Simulation summary

O10 Sn1 Ti4 (P-1) / G0W0 from r²SCAN / calculated excess of the least direct gap over the band gap by G0W0, before the exciton: 0.00 eV